Computed values

Compound; Space group; Functional; Result
RbZnSb; P4/nmm; r2SCAN+rVV10; "conventional cell volume 181.6 Å³; number of formula units Z 2"
Ba5Hf12N18; P-31m; DFT (LDA); conventional cell volume (35 atoms) 482.6 Å³
ordered Cd0.5Hg0.5Te; I-42d; PBEsol+D3(BJ); "conventional cell volume 542.9 Å³; number of atoms in the cell 16"
TiCuGa2; Cmcm; HSE12; conventional cell volume (16 atoms) 236.8 Å³
ScIn2AlO6; P-6m2; MACE-MPA-0+D3(BJ) (machine-learned potential); "conventional cell volume 120.5 Å³; number of formula units Z 1"
ScGeSbTe4; I-4m2; RPBE; "conventional cell volume 449.1 Å³; number of atoms in the cell 14"
Ca8Pd6CuAg; Fmm2; CHGNet 0.3.0 (machine-learned potential); "conventional cell volume 1538 Å³; number of atoms in the cell 64; volume per atom 24.03 Å³"
SrTi2O5; Cmcm; DFT-r2SCAN; "conventional cell volume 390.4 Å³; number of atoms in the cell 32"
Ag2As2SeS; Pc; r2SCAN+D3(BJ); "conventional cell volume 249.8 Å³; number of formula units Z 2"
PdAg2S; Cmcm; r2SCAN+rVV10; conventional cell volume (Z = 4) 272.2 Å³
CoNi3; Cmmm; PET-OMat-S (machine-learned potential); conventional cell volume (8 atoms) 86.25 Å³
GaAlP2; P-4m2; PET-OMAD-S+D3(BJ) (machine-learned potential); "conventional cell volume 158.1 Å³; number of formula units Z 2"
lutetium tantalate; Pc; DFT-PBE; "conventional cell volume 145.9 Å³; number of atoms in the cell 12"
Y9Al3SO2; P-3m1; vdW-DF3-opt1; "conventional cell volume 333.9 Å³; number of formula units Z 1"
Re2AuGa; P4/mmm; revPBE; "conventional cell volume 61.77 Å³; number of formula units Z 1"
In2GaAlO4; P-3m1; SevenNet-l3i5 (machine-learned potential); "conventional cell volume 102.2 Å³; number of formula units Z 1"